With r²SCAN, we obtain for LuRu₃O₉ (#11) a principal component of the electric field gradient at the lutetium site of -5.39 ×10²¹ V/m², a η of the EFG at Lu of 0.78, a Lu quadrupolar coupling constant CQ (absolute value) of 455 MHz and a highest-frequency Lu NQR line of 91.1 MHz.
With r²SCAN, we obtain for Rh₅Zn (#123) a lightness (L*) of 90, a CIE 1976 a* coordinate of 0.00, a b* (CIELAB color) of 3 and a CIELAB chroma C* of 3.
Calculations on Pb₂O₃(102̄) (P2₁/c) covered by Ti₃Al(101̄0) (P6₃/mmc) with r²SCAN+rVV10 yield a shortest interatomic distance across the interface of 1.79 Å and an interface dipole potential step ΔV of -0.80 eV.
With r²SCAN, we obtain for Cu2AlS3 (Cc) an enthalpy of formation of -0.7 eV atom⁻¹.
With r²SCAN, we obtain for LaNiOs (#74) a reflectivity (450 nm) of 51 %, a reflectivity (550 nm) of 56 %, a reflectivity (633 nm) of 58 % and a reflectivity (650 nm) of 59 %.
With HSE06 + spin-orbit coupling, we obtain for holes in LaAs₂P₃ (#11) a peak thermoelectric power factor per relaxation time at 300 K of 8.9 ×10¹⁰ W/(m K² s), a peak thermoelectric power factor per relaxation time at 600 K of 20 ×10¹⁰ W/(m K² s) and a peak thermoelectric power factor per relaxation time at 900 K of 29 ×10¹⁰ W/(m K² s).
With r²SCAN, we obtain for LaCuW₂O₈ (#2) a stiffness coefficient c44 of 44.5 GPa, a stiffness coefficient c55 of 43.0 GPa, a stiffness coefficient c66 of 35.9 GPa, a stiffness coefficient c14 of 8.6 GPa, a stiffness coefficient c15 of 20.0 GPa and a stiffness coefficient c16 of -1.3 GPa.
Calculations on Sn₂(SO₄)₃ (#2) with r²SCAN yield a stiffness coefficient c24 of 4.3 GPa, a stiffness coefficient c25 of -1.8 GPa, a stiffness coefficient c26 of -11.6 GPa, a stiffness coefficient c34 of -0.1 GPa, a stiffness coefficient c35 of 0.0 GPa and a stiffness coefficient c36 of 5.7 GPa.
With HSE, we obtain for Cu2ZnSiS4 (Pc) a calculated band gap Eg of 3.0 eV. Measurements on Cu2ZnSiS4 (β) find an optical gap of 3.2 eV (powder, approximate, edge from α/β mixture, diffuse reflectance).
Calculations on electrons in K2ZnCr4O14·2H2O (P-1) with HSE06 + spin-orbit coupling (remark: The electrons are so heavy that they may hop rather than move in bands, which the calculation assumes) yield a peak thermoelectric power factor per relaxation time at 300 K of 3.5 ×10¹⁰ W/(m K² s), a peak thermoelectric power factor per relaxation time at 600 K of 3.4 ×10¹⁰ W/(m K² s) and a peak thermoelectric power factor per relaxation time at 900 K of 3.2 ×10¹⁰ W/(m K² s).
Calculations on Tm2S3 (R-3c) with r²SCAN yield an electronic part of the relative permittivity (εel) of 5.62, an ionic permittivity of 9.20, a refractive index of 2.37, an optical anisotropy Δn of 0.016, a normal-incidence reflectivity from ε∞ of 0.165 and a clamped-ion polarisability of 17.4 Å³ per formula unit.
With r²SCAN + spin-orbit coupling, we obtain for CoPt (#51) a magneto-crystalline anisotropy energy density K_MCA of 6.06 MJ/m³, an anisotropy energy E_ani of 1.0 meV per magnetic atom, an anisotropy field of 14 T, a magnetic hardness parameter of 2.49, a theoretical (BH)_max of 245 kJ/m³ and a spin magnetization of 1.11 T. In experiments on CoPt (L1_0, P4/mmm), the saturation magnetisation is 1.01 T (298 K). In experiments on CoPt (phase not stated), the magnetic anisotropy constant is 4.9 MJ/m³ (K1).
With r²SCAN, we obtain for Rh₂Ga₂Ge (#164) a D(EF) of 0.45 per eV per atom.
With Boltzmann equation in the hybrid HSE06, we obtain for MgZn₂BeO₄ (#31) (temperature: 300) an average lattice thermal conductivity at 300 K (HSE06) of 22.18 W/(m·K), a lattice contribution to the thermal conductivity at 300 K, minimized over direction (Boltzmann equation, HSE06 hybrid functional) of 19.27 W/(m·K), a max/min LTC anisotropy at 300 K (DFT-HSE06 + BTE) of 1.25, a phonon ⟨Γ/ω⟩ at 300 K (HSE06, BTE) of 0.80 % and a HSE06 BTE fraction of phonon thermal conductivity arising from intermode tunneling at 300 K of 1.00 %.
Calculations on Mg3Si4O10(O2) (Cc) with r²SCAN+rVV10 yield a modulus of rigidity (G) of 31.3 GPa, a Young's modulus (Y) of 82.0 GPa, a Poisson's coefficient ν of 0.31, a calculated density of 2.74 g/cc, a bulk modulus of 47.0 GPa and a universal anisotropic index of 17.
With r²SCAN+rVV10, we obtain for Cs₂AgAlCl₆ (#164) a mh (∥ ab) of 9.8 mₑ and a c-axis hole effective mass of 5.6 mₑ.
With r²SCAN+rVV10, we obtain for SrGaAlSe₄ (#125) (600 K) a median phonon MFP for thermal transport of 11 nm, a median phonon group velocity (heat-carrying modes) of 2.0 km s⁻¹ and a κ-weighted median phonon relaxation time of 5.6 ps.
With HSE, we obtain for the Sc-Si pair (Sc(Hf)–Si(Hf)) in m-HfO₂ (remark: the host may rearrange around Sc_Hf–Si_Hf(+1)) a binding energy of the complex (positive means attraction) for (Sc(Hf)-Si(Hf))⁺ from Sc(Hf)⁰ + Si(Hf)⁺ of 0.49 eV.
Calculations on Nb2VTe2Se4 (P3m1) with r²SCAN+rVV10 yield a slope of ln(magnetic moment) vs. ln(volume) of 0.76 and a bulk modulus of 30.1 GPa.
Calculations on a Zr-on-Sc substitution in SrSc₂S₄ (#62) (4c site (0.08, 0.25, 0.9)) with HSE (remark: further charges may be stable) yield a transition level ε(0/+) measured from the VBM of 2.15 eV and a transition level ε(0/+) measured down from the CBM of 0.18 eV.
Calculations on an Al-on-Zr substitution in BaZrO₃ (#167) with r²SCAN with HSE06 band edges yield a ZPL (e⁻ capture at q = 0) of 3.77 eV, a dFC (electron capture, initial charge state 0) of 1.15 eV, a ⟨ħω⟩ (e⁻ capture, initial q = 0) of 51 meV, a Huang–Rhys factor S (lower bound, electron capture, q = 0) of 22.5, a configuration-coordinate crossing-point barrier for electron capture by the 0 charge state of 1.48 eV and a PL peak position for radiative electron capture by the 0 charge state of 2.61 eV.
Calculations on ZrTi2O6 (Pbcn) with r²SCAN yield a compression modulus of 200 GPa.
With r²SCAN, we obtain for Y₂WO₆ (#19) a static εr of 24.
Calculations on Nd2NiPdO5 (P2/m) (temperature: 300) with Boltzmann equation in r²SCAN yield a BTE-calculated mean phonon thermal conductivity κph at 300 K using the r²SCAN functional of 7.55 W/(m·K), a smallest principal value of the lattice thermal conductivity tensor at 300 K calculated with the r²SCAN functional of 6.80 W/(m·K), a max-to-min anisotropy ratio of the phonon thermal conductivity at 300 K from r²SCAN BTE calculations of 1.31, a mean phonon Γ/ω at 300 K (r2SCAN BTE) of 1.13 % and a fraction of the phonon thermal conductivity carried by interband tunneling at 300 K (r2SCAN BTE) of 4.36 %.
Calculations on Na2LiBiCl6 (R3) with r²SCAN+rVV10 yield an enthalpy of formation of -1.8 eV atom⁻¹.
Calculations on Sr4PbTe5 (I4/mmm) with r²SCAN+rVV10 yield an energy above the ground-state hull of 7 meV/atom, an energy of cohesion of 4.06 eV atom⁻¹, a calculated density of 5.44 g/cc and a heat of formation with spin-orbit effects included of -1.697 eV atom⁻¹.
Calculations on CrIr (Pmma) with r²SCAN yield a modulus of rigidity (G) of 141 GPa, a Young's modulus (Y) of 353 GPa, a Poisson's coefficient ν of 0.25, a calculated density of 15.1 g/cc, a bulk modulus of 233 GPa and a universal anisotropic index of 0.25.
Calculations on FeCo5Pt6 (Immm) with r²SCAN yield a D(EF) of 0.71 per eV per atom.
Calculations on Mn(NO₃)₂ (#205) with r²SCAN+U shifted to the HSE06 gap yield a direct absorption onset at α = 10 μm⁻¹ of 6.15 eV, a coefficient of direct absorption for 589 nm light of 0.00 per μm and an ideal solar cell efficiency for a 0.5 μm thick absorber with direct absorption only of 0.0 %.
With r²SCAN, we obtain for LiYSc₄S₈ (#160) a me* of 0.71 mₑ.
With r²SCAN, we obtain for C₆H₄MoN₆O₈Zn₂ (#121) a n (E ⊥ c) of 1.525 and a n (E ∥ c) of 1.602.
With r²SCAN, we obtain for Ca₃Zn₄Ga₄ (#71) a ρλ along the worst axis of 29.3 ×10⁻¹⁶ Ω m².